Computed values

Formula  Space group  Case  Functional  Remark  Result
Ti-Mo-Ir compound Ti₃MoIr₄  R3̄m, No. 166  -  PBEsol  -  density of states within about 0.2 eV of the Fermi energy 0.743 states/eV per atom
LaIr2Zn2  I4/mmm  -  HSE06  -  density of states within about 0.2 eV of the Fermi energy 0.310 states/eV per atom
C3 Ge1 Si4  Pmm2, No. 25  under 6 GPa  r2SCAN  -  density of states within about 0.2 eV of the Fermi energy 0.093 states/eV per atom
Rb-Cd compound RbCd₅  P6/mmm, No. 191  with the lattice vectors of RbAu₅  r2SCAN  -  density of states within about 0.2 eV of the Fermi energy 0.425 states/eV per atom; isotropically averaged Drude plasma energy 5.791 eV; intraband plasma frequency ωp (E ∥ ab) 4.817 eV; Drude ħω_p (c-axis component) 7.362 eV; ρ0λ averaged over transport directions 13.36 10⁻¹⁶ Ω m²; ab-plane ρ × λ 16.66 10⁻¹⁶ Ω m²
Mg-La-Al compound MgLa₂Al  Fm3̄m, No. 225  (110) face, 10.8 Å thick film  HSE12s  -  density of states within about 0.2 eV of the Fermi energy 0.726 states/eV per atom
WRu2Zn  Fm-3m  at 5 GPa  HSE06  -  density of states within about 0.2 eV of the Fermi energy 0.067 states/eV per atom
Pd-Pt-Ag-Ga compound PdPtAgGa  I4/mmm, No. 139  -  AM05  -  density of states within about 0.2 eV of the Fermi energy 0.264 states/eV per atom
Mo-Zn compound Mo₃Zn  Pm3̄n, No. 223  -  r2SCAN+rVV10  -  density of states within about 0.2 eV of the Fermi energy 0.609 states/eV per atom
T′-La2CuO4  I4/mmm  +3.6% shear strain between [001] and [110]  WC  -  density of states within about 0.2 eV of the Fermi energy 0.149 states/eV per atom
Sr-Pd-Al compound SrPdAl  P6̄2m, No. 189  -  LDA  -  density of states within about 0.2 eV of the Fermi energy 0.562 states/eV per atom
Sr2Zn3Ga4Pb  P-4m2  +0.8% uniaxial strain along [110]  WC  -  density of states within about 0.2 eV of the Fermi energy 0.337 states/eV per atom
MnCoSe2  P-4m2  -  LDA (VWN)  doubtful  density of states within about 0.2 eV of the Fermi energy 1.082 states/eV per atom; avg. Fermi velocity vF 1.539 10⁵ m/s; electron spin polarization in an energy window around EF -22.99 %; largest local magnetic moment (spin contribution) 2.302 μ_B
platinum palladium germanide (Pt₂PdGe₄)  R3̄m, No. 166  (112̄0) face, 7.9 Å thick film  r2SCAN  -  density of states within about 0.2 eV of the Fermi energy 0.382 states/eV per atom
C1 N1 Ti1 V1  P4mm, No. 99  -  revTPSS  -  density of states within about 0.2 eV of the Fermi energy 0.545 states/eV per atom
As2 Au1 Ge1  C2/m, No. 12  -  LDA  -  density of states within about 0.2 eV of the Fermi energy 0.335 states/eV per atom; avg. Fermi velocity vF 8.977 10⁵ m/s
Rh4Zn3Sb  I4/mmm  (100) surface, 8.6 Å film  PBEsol  -  density of states within about 0.2 eV of the Fermi energy 0.494 states/eV per atom